PBEsol+DMFT gives LaPdPtGe₂ (C2, #5) a coefficient of the T-linear term in the electronic heat capacity of 5.395 mJ/(mol K²).

r²SCAN gives MnRhPdGe (I-4m2, #119) an energy above hull (E_hull) of 95 meV/atom, an atomisation energy per atom of 4.62 eV per atom, a density of states at the Fermi level of 0.37 per eV per atom, a Sommerfeld parameter γ from the bare DOS at E_F of 3.52 mJ/(mol K²) and a theoretical density of 9.81 g/cc.

r²SCAN predicts that Mg₆Pd₅Cu (Immm, #71) has an energy above hull (E_hull) of 14 meV/atom, an atomisation energy per atom of 3.49 eV per atom, a density of states at the Fermi level of 0.37 per eV per atom, a Sommerfeld parameter γ from the bare DOS at E_F of 10.4 mJ/(mol K²) and a theoretical density of 6.55 g/cc.

r²SCAN gives Ti₃NiPt₂ (Cmmm, #65) an energy above hull (E_hull) of 47 meV/atom, an atomisation energy per atom of 5.79 eV per atom, a density of states at the Fermi level of 0.67 per eV per atom, a Sommerfeld parameter γ from the bare DOS at E_F of 9.54 mJ/(mol K²), a theoretical density of 11.17 g/cc and a formation enthalpy with spin-orbit coupling of -0.773 eV per atom.

r2SCAN+rVV10 predicts that NaClO₄·2H₂O (P-1, #2) has a molar heat capacity at constant volume at 50 K of 47 J/(mol K), a molar heat capacity at constant volume at 100 K of 89 J/(mol K), a molar heat capacity at constant volume at 200 K of 144 J/(mol K), a molar heat capacity at constant volume at 298 K of 178 J/(mol K), a molar heat capacity at constant volume at 600 K of 228 J/(mol K) and a molar heat capacity at constant volume at 1000 K of 253 J/(mol K).

r²SCAN predicts that Y₂Sc₃Pd₂ (C2/m, #12) has an energy above hull (E_hull) of 35 meV/atom, an atomisation energy per atom of 4.60 eV per atom, a density of states at the Fermi level of 0.92 per eV per atom, a Sommerfeld parameter γ from the bare DOS at E_F of 15.12 mJ/(mol K²) and a theoretical density of 5.27 g/cc.

r²SCAN predicts that La₂Ni₃AuGe₄ (P-4m2, #115) has an energy above hull (E_hull) of 20 meV/atom, an atomisation energy per atom of 4.77 eV per atom, a density of states at the Fermi level of 0.51 per eV per atom, a Sommerfeld parameter γ from the bare DOS at E_F of 12.0 mJ/(mol K²), a theoretical density of 8.72 g/cc and a formation enthalpy with spin-orbit coupling of -0.700 eV per atom.

r²SCAN gives Sc3RhGa2AlGe2 (Amm2) an energy above hull (E_hull) of 0.0 meV/atom, an atomisation energy per atom of 4.72 eV per atom, a density of states at the Fermi level of 0.28 per eV per atom, a Sommerfeld parameter γ from the bare DOS at E_F of 5.94 mJ/(mol K²) and a theoretical density of 5.88 g/cc.